compound & space group & system & functional & remark & result \\
\hline
CuAgRb2F8 & Immm & - & r²SCAN shifted to the HSE06 gap & - & refractive index n (λ → ∞) 1.64; electronic contribution to the dielectric constant 2.68; n(589 nm) 1.67; birefringence in the long-wavelength limit 0.325; Δn(589 nm) 0.369; Abbe number 24 \\
pyrite-type CdS2 & Pa-3 & - & r2SCAN & - & smallest sulfur–sulfur separation d_min 2.08 Å; d_NN(Cd–S) 2.71 Å \\
ordered Ba0.25Sr0.75TiO3(101) surface & P4/mmm & terminated by O (out of SrO) over TiO (out of TiO2), O (out of SrO), TiO (out of TiO2) and BaO, from the bulk band edges & HSE06 & - & surface electron affinity (EA) 4.02 eV \\
Zn4P6N12S & I-43m & - & r2SCAN & - & Fröhlich α (electrons) 1.35; e⁻ polaron binding energy 121 meV; polaron-renormalized electron effective mass 1.1 m_e; α_h 2.50; hole polaron stabilization energy 227 meV; mean polar LO phonon energy 88 meV \\
NbScSrBaO6 & Cm & biaxially strained by +0.5% in the (001) plane & r2SCAN & - & ε_∞ (isotropic average) 4.632; directionally averaged long-wavelength refractive index 2.152 \\
BiTeS & C2/m & - & HSE06 with spin–orbit coupling & - & intrinsic conductivity per unit relaxation time (σ/τ) at room temperature 6.3 ×10¹⁸ per Ω m s; intrinsic conductivity per unit relaxation time (σ/τ) at T = 600 K 11 ×10¹⁸ per Ω m s; intrinsic conductivity per unit relaxation time (σ/τ) at T = 900 K 17 ×10¹⁸ per Ω m s \\
La2W2O9 & P-1 & (100) surface, ending in O over La & r2SCAN & - & γ_surf 0.62 J/m² \\
cubic TiN (100) grown on cubic antiperovskite Na3OCl (100), coincidence cell 2 & - & - & r²SCAN+rVV10 & - & shortest nearest-neighbour distance across the interface 1.93 Å; interface dipole 1.15 eV \\
ordered TiPtSn0.5Si0.5 & Pm & Vac_Sn, 1b position, fractional coordinates 0.37, 0.5, 0.62 & r²SCAN with HSE06 band edges & further charges may be stable & number of unpaired electrons (q = +2) 0.00; number of unpaired electrons (q = +1) 1; number of unpaired electrons (q = -2) 2; number of unpaired electrons (q = -3) 1 \\
Zn0.8125Cd0.1875O–Zn0.75Cd0.25O heterointerface on Zn0.8125Cd0.1875O(10−10) & - & - & HSE06 with spin–orbit coupling & this method failed a lab check: barrier for holes & valence band lineup (Zn0.8125Cd0.1875O measured from Zn0.75Cd0.25O) 0.0627 eV \\
HfCuGa2 & Cmcm & at 4 GPa & r2SCAN & - & volume per atom 15.2 Å³/atom \\
ordered Ba0.5Sr0.5Te0.5S0.5 & R3m & - & HSE06+D3 & - & calculated lowest direct bandgap 2.78 eV; crystallographic density D_x 4.81 g/cm3; E_compound − E_competing phases 68 meV atom⁻¹ \\